r²SCAN run on MgMoRu2 (P4/mmm) finished: C11 = 309 GPa, C12 = 169 GPa, C13 = 116 GPa, C33 = 250 GPa, C44 = 97.8 GPa, C66 = 123 GPa
r²SCAN run on La2Rh2Zn15 (R-3m) finished: computed bandgap = 0.00 eV
r2SCAN+rVV10 run on C14H18CuIN4S2 (C2/c) finished: E_above_hull = 175 meV per atom, cohesion energy = 4.60 eV/atom, density = 1.98 g/cm³, E_form (SOC) = -0.079 eV/atom
r²SCAN run on Al7 Ti2 Zn2 (C2/m) finished: ε_2 at 3 eV excluding the intraband (Drude) term = 19, ε_2 at 5 eV excluding the intraband (Drude) term = 10
r2SCAN+rVV10 run on Al2 Se2 Te1 (I4_1md), at 300 K finished: median heat-carrier MFP = 170 nm, κ-weighted median phonon speed = 1.9 km s⁻¹, median lifetime of heat-carrying phonons = 68 ps
r²SCAN run on Au1 Mg2 Pd9 (P4/mmm), neutral magnesium antisite on the palladium site (site 1 of 4), 24-atom cell finished: mean radial displacement of the defect's first coordination shell (positive outward) = -0.006 Å, largest displacement magnitude among host-lattice atoms = 0.018 Å
r²SCAN run on Ca2 Cu1 P1 (Amm2) finished: density of electronic states at ε_F = 0.33 per eV per atom
r2SCAN+rVV10 run on cubic ZrN(100)/rock-salt MgO(100) (remark: this method failed a lab check: work of separation) finished: work of separation = 0.698 J m-2
r2SCAN + SOC run on Hf2TlC MAX phase, conduction electrons (remark: The undoped crystal's own electrons and holes change the coefficient by 10 μV/K or more up to 10²¹ per cm³ at 300 K, up to 10²¹ at 600 K and up to 10²¹ at 900 K, and the second set's often at heavier doping and lower temperature too. Those values, of which some even have their sign reversed, hang on the overlap, and on giving electrons and holes the same relaxation time. r2SCAN can close a real gap. HSE06 gives these bands no gap) finished: Seebeck coefficient S at T = 900 K and doping concentration 1e+18 cm⁻³ = 16 μV K⁻¹, Seebeck coefficient S at T = 900 K and doping concentration 1e+19 cm⁻³ = 16 μV K⁻¹, Seebeck coefficient S at T = 900 K and doping concentration 1e+20 cm⁻³ = 16 μV K⁻¹, Seebeck coefficient S at T = 900 K and doping concentration 1e+21 cm⁻³ = 14 μV K⁻¹
r²SCAN run on Co2 Sb1 Te3 (Pm) finished: Drude plasma frequency = 2.83 eV, Fermi velocity v_F (rms) = 4.60 ×10⁵ m/s, ρλ = 30.4 ×10⁻¹⁶ Ω m², minimum plasma frequency = 2.60 eV, largest intraband plasma frequency = 3.05 eV, figure of merit ρλ along the optimal transport axis = 26.4 ×10⁻¹⁶ Ω m²
r2SCAN+rVV10 run on Se1 Te4 Y5 (I4/mmm) finished: number of electrons in occupied 4p states per Se atom = 4.6, E_F-referenced center of mass of the occupied Se 4p partial DOS = -5.31 eV
r²SCAN run on ZnMo2O7 (P21) (remark: signs depend on the cell's orientation) finished: piezoelectric matrix element e14 (stress-charge form) = 0.19 C m⁻², piezoelectric matrix element e16 (stress-charge form) = 0.00 C m⁻², piezoelectric matrix element e21 (stress-charge form) = -0.33 C m⁻², piezoelectric matrix element e22 (stress-charge form) = -0.18 C m⁻², piezoelectric matrix element e23 (stress-charge form) = -0.34 C m⁻², piezoelectric matrix element e25 (stress-charge form) = 0.02 C m⁻²